Boltzmann equation in r2SCAN+U predicts that monoclinic In$_2$V$_2$O$_7$ (C2/m) has a wave-like tunneling fraction of the lattice thermal conductivity at 300 K from the Boltzmann transport equation with r2SCAN+U of 11.52 % and a mean relative phonon linewidth at 300 K (BTE, r2SCAN+U) of 3.70 %.